Computed values

Ba2Nb2TeO10 in Pbca was studied in r2SCAN, where its mean polar LO phonon energy equals 57 meV.
Cs2YbCl4 in I4/mmm was studied in PBEsol (remark: without LO-TO splitting), where its highest Γ-point phonon frequency equals 252 cm^-1.
NiAs-type TiAs was studied in r2SCAN, where its ω_p equals 3.5 eV, its ⟨v_F²⟩^(1/2) equals 0.32 ×10⁶ m/s, its DOS at E_F summed over both spin channels equals 0.82 per eV per atom, its electron–phonon coupling constant λ equals 0.33, its transport electron-phonon coupling constant equals 0.38 and its median phonon energy weighted by α_tr²F(ω)/ω equals 22 meV.
Within PET-OMAD-S+D3(BJ) (machine-learned potential), BiSb5Te9 in P3m1 is found to have a Voigt–Reuss–Hill shear modulus of 20.49 GPa, a VRH Young's modulus of 53.67 GPa, a single-crystal elastic constant C11 of 74.36 GPa, a single-crystal elastic constant C12 of 26.08 GPa, a single-crystal elastic constant C13 of 40.14 GPa and a single-crystal elastic constant C33 of 61.32 GPa.
Within r²SCAN+U, LiPbPuBr6 in P-31c is found to have a V_zz(Li) of -0.009 ×10²¹ V/m², a quadrupole asymmetry parameter for lithium of 0.17, a magnitude of e²qQ/h at the Li site of 0.0085 MHz, a highest Li NQR frequency of 0.0043 MHz, a V_zz(Pb) of -0.60 ×10²¹ V/m² and a quadrupole asymmetry parameter for lead of 0.27.
Within r²SCAN + spin-orbit coupling, Sr4Nb2O9 in P-1 is found to have a SOC-induced valence-band spin splitting of 0.00 meV, an α (VB spin splitting) of 0.00 eV Å, a conduction band spin-splitting energy of 0.00 meV and a spin-splitting parameter α of the conduction band of 0.00 eV Å.
Within vdW-DF-cx, SrLaAg2Sn2 in P-3m1 is found to have a DOS within ~0.2 eV of E_F of 0.468 states/eV per atom.
Within r2SCAN, Pd2Pt5Al in I4/mmm is found to have a width of the photon-energy range with hyperbolic dispersion of 0.00 eV and an average interband contribution to Im(ε) in the 800–2500 nm range of 67.